Calculated properties

AlGa2P3 (space group P3m1, trigonal); GW (G₀W₀@PBE); calculated minimum direct band gap: 2.775 eV
TaMn2LaO6 (space group P4_2/n, tetragonal), double counting: following, kelvin: 600; PBEsol+DMFT at 600 K; magnetic-ion PDOS normalized to the total DOS at the poorer DMFT gap edge (0 when the gap is absent or determined by a wide band): 1 %
MnNiRb2Cl6 (space group P4/mmm, tetragonal), element: Ni; PBEsol+U+V (U and V by linear response); fundamental gap from Hubbard-corrected PBEsol (PBEsol+U+V): 2.83 eV
ZnMgS2 (space group P-4m2, tetragonal); optB88-vdW; volume: 22.0 Å3/atom
BAlSb2 (space group R3m, rhombohedral); PET-OMAD-S (machine-learned potential); formation energy: 0.31 eV per atom
Ta3SbS4Cl2 (space group C2/m, monoclinic); optB86b-vdW; magnetic moment per atom: 0.00 μB per atom
LaSi (space group Cmcm, orthorhombic); r2SCAN (remark: the magnetic order is undecided); magnetic moment per atom: 0.07 μB per atom
RuMoNbC (space group P-6m2, hexagonal); PET-MAD-S 1.6 (machine-learned potential); GH: 103.5 GPa; E_Hill: 274.0 GPa; elastic stiffness c11: 430.1 GPa; elastic stiffness c12: 135.1 GPa; elastic stiffness c13: 183.9 GPa; elastic stiffness c33: 483.6 GPa